Simulation summary

Within r²SCAN+rVV10 with HSE06 band edges, a Va_Nb center in cubic Au₃NbTe₄ (space group P4̄3m, cubic) (remark: further charges may be stable) is found to have a ZPL energy for electron capture by the -2 charge state of 0.80 eV, a Franck-Condon shift dFC for capture of an electron by a center of charge -2 of 0.16 eV, a mean phonon energy ħω for electron capture at q = -2 of 7 meV, a lower bound to the Huang-Rhys S factor for electron capture at a centre in charge state -2 of 22.7, a configuration-coordinate crossing-point barrier for electron capture by the -2 charge state of 0.63 eV and a PL peak position for radiative electron capture by the -2 charge state of 0.64 eV. A Bi_Ba center in orthorhombic Ba₂BiInS₅ (space group Cmc2₁, orthorhombic) (Wyckoff position 4a (0, 0.11, 0)) was studied in r²SCAN+rVV10 with HSE06 band edges, where its ZPL for capture of a valence-band hole (initial charge state 0) equals 1.91 eV, its reorganization energy for hole capture by the q = 0 defect equals 0.43 eV, its average vibrational quantum for hole capture by a center of charge 0 equals 22 meV, its Huang–Rhys factor S (lower bound, hole capture, q = 0) equals 19.6, its classical barrier height Eb for nonradiative h⁺ capture at q = 0 equals 1.27 eV and its peak emission energy Eem for hole capture at charge 0 (if radiative) equals 1.48 eV. Within HSE06, a Cu_Ba center in tetragonal barium titanate (remark: By its imaginary polar vibration the perfect crystal would distort at 0 K, and these numbers are for the undistorted form) is found to have a ZPL energy for electron capture by the +1 charge state of 2.36 eV, a Franck-Condon shift dFC for capture of an electron by a center of charge +1 of 1.18 eV, a mean phonon energy ħω for electron capture at q = +1 of 74 meV, a lower bound to the Huang-Rhys S factor for electron capture at a centre in charge state +1 of 15.9, a configuration-coordinate crossing-point barrier for electron capture by the +1 charge state of 0.30 eV and a PL peak position for radiative electron capture by the +1 charge state of 1.19 eV. Within r²SCAN with HSE06 band edges, a Va_Si center in tetragonal AgCuCdSiSe₄ (space group I4̄, tetragonal) (remark: further charges may be stable) is found to have a ZPL energy for electron capture by the +2 charge state of 0.91 eV, a Franck-Condon shift dFC for capture of an electron by a center of charge +2 of 0.31 eV, a mean phonon energy ħω for electron capture at q = +2 of 17 meV, a lower bound to the Huang-Rhys S factor for electron capture at a centre in charge state +2 of 17.9, a configuration-coordinate crossing-point barrier for electron capture by the +2 charge state of 0.30 eV and a PL peak position for radiative electron capture by the +2 charge state of 0.61 eV. F on O's site in Sr3InRhO6 (space group R-3c) was studied in r²SCAN with HSE06 band edges (remark: further charges may be stable), where its ZPL for capture of a valence-band hole (initial charge state 0) equals 2.30 eV, its reorganization energy for hole capture by the q = 0 defect equals 1.28 eV, its average vibrational quantum for hole capture by a center of charge 0 equals 46 meV, its Huang–Rhys factor S (lower bound, hole capture, q = 0) equals 27.7, its classical barrier height Eb for nonradiative h⁺ capture at q = 0 equals 0.20 eV and its peak emission energy Eem for hole capture at charge 0 (if radiative) equals 1.02 eV. F vacancy in CaZnF4 (space group I41/a) was studied in r²SCAN with HSE06 band edges, where its ZPL for capture of a valence-band hole (initial charge state -1) equals 5.46 eV, its reorganization energy for hole capture by the q = -1 defect equals 2.55 eV, its average vibrational quantum for hole capture by a center of charge -1 equals 34 meV, its Huang–Rhys factor S (lower bound, hole capture, q = -1) equals 76.1, its classical barrier height Eb for nonradiative h⁺ capture at q = -1 equals 0.82 eV and its peak emission energy Eem for hole capture at charge -1 (if radiative) equals 2.90 eV. Within r²SCAN+rVV10 with HSE06 band edges, a S_N center in hexagonal boron nitride is found to have a ZPL for capture of a valence-band hole (initial charge state 0) of 3.88 eV, a reorganization energy for hole capture by the q = 0 defect of 0.61 eV, an average vibrational quantum for hole capture by a center of charge 0 of 97 meV, a Huang–Rhys factor S (lower bound, hole capture, q = 0) of 6.2, a classical barrier height Eb for nonradiative h⁺ capture at q = 0 of 4.43 eV and a peak emission energy Eem for hole capture at charge 0 (if radiative) of 3.27 eV. Within r²SCAN+rVV10 with HSE06 band edges, a Sᵢ center in β-germanium disulfide (space group P2₁/c, monoclinic) is found to have a ZPL energy for electron capture by the +1 charge state of 2.90 eV, a Franck-Condon shift dFC for capture of an electron by a center of charge +1 of 0.45 eV, a mean phonon energy ħω for electron capture at q = +1 of 37 meV, a lower bound to the Huang-Rhys S factor for electron capture at a centre in charge state +1 of 12.1, a configuration-coordinate crossing-point barrier for electron capture by the +1 charge state of 3.31 eV and a PL peak position for radiative electron capture by the +1 charge state of 2.45 eV.